rhombohedral Sn3PS4Cl3 (#146); r²SCAN; electronic band gap at the r2SCAN level without SOC 2.63 eV
tetragonal SnCdLu (#139); r²SCAN; Lu 5d partial density of states at the Fermi level per eV per Lu atom 0.43; Lu 4f partial density of states at the Fermi level per eV per Lu atom 0.001; Cd 4d partial density of states at the Fermi level per eV per Cd atom 0.007; Sn 5s partial density of states at the Fermi level per eV per Sn atom 0.008; Sn 5p partial density of states at the Fermi level per eV per Sn atom 0.20